DFT results

compound & space group & method & remark & result \\
\hline
ZnTc2Zr3 & P-3m1, trigonal & the RPA on formation and cohesion (on r2SCAN's orbitals) & from hcp Zr & formation energy by the RPA -0.38 eV per atom \\
N2H11SO8P & P2_1, monoclinic & the RPA on formation and cohesion (on r2SCAN's orbitals) & - & formation energy by the RPA -1.08 eV per atom; cohesive energy by the RPA 3.73 eV per atom \\
AlIr3Mn2 & Cmmm, orthorhombic & the RPA on formation and cohesion (on r2SCAN's orbitals) & from α-Mn & formation energy by the RPA -0.58 eV per atom \\